Computed values

Calculations on Hf2ZrBi (No. 123) with r2SCAN yield a mean imaginary part of the interband dielectric function from 800 to 2500 nm of 22.

Calculations on RbScO2 (P63/mmc) with CAM-B3LYP yield a lowest Γ-point phonon frequency excluding acoustic modes (imaginary reported as negative) of 68.15 cm⁻¹.

Calculations on MgAs2O6 (P-31m) with r2SCAN yield an average volume per atom of 10 Å3/atom.

Calculations on Mn2Rh3As (No. 164) (using the Mn2Rh3Sb cell parameters) with PBEsol+SOC yield a N(E) within ~0.2 eV of E_F of 0.616 states/eV per atom, a largest on-site spin moment of 3.770 μB and a largest magnitude of the atomic orbital moment μ_L of 0.024 μB.

Calculations on Cs2Nb4O11 (No. 74) with r2SCAN yield a Nb–O nearest-neighbor distance of 1.83 Å and a Cs–O nearest-neighbor distance of 2.94 Å.

With r²SCAN+rVV10, we obtain for Sr3CuAsTe2 (No. 194) a shear elastic modulus of 30 GPa and an E-modulus of 75 GPa.

With r2SCAN, we obtain for MnFe2 (No. 63) a width of the hyperbolic region of 0.00 eV and a mean imaginary part of the interband dielectric function from 800 to 2500 nm of 20.

Calculations on CsGeBiI6 (No. 149) with RS-DDH+SOC yield a calculated E_g of 2.8 eV.

With r2SCAN, we obtain for La5Pt3Cu2Al15 (No. 107) a Cu–Al nearest-neighbor distance of 2.43 Å, a Pt–Al nearest-neighbor distance of 2.47 Å and a La–Al nearest-neighbor distance of 3.20 Å.

With r²SCAN shifted to the HSE06 gap, we obtain for K2SnF6·H2O (No. 70) a long-wavelength index of refraction of 1.39, an electronic contribution to the dielectric constant of 1.94, a real part of the complex refractive index at 589 nm of 1.40, a birefringence in the long-wavelength limit of 0.014, a birefringence value (Δn) at λ = 589 nm of 0.014 and an Abbe no. of 91.

Calculations on LaNbO4 (P4/nbm) with Hartree-Fock yield a lowest Γ-point phonon frequency excluding acoustic modes (imaginary reported as negative) of 63.53 cm⁻¹.

Calculations on Ba2Fe3B5 (No. 5) with r2SCAN yield an electric field gradient V_zz at Ba of -23.5 ×10²¹ V/m², a η_Q(Ba) of 0.14, a Ba quadrupolar coupling constant C_Q (absolute value) of 134 MHz and a highest Ba NQR frequency of 67.2 MHz.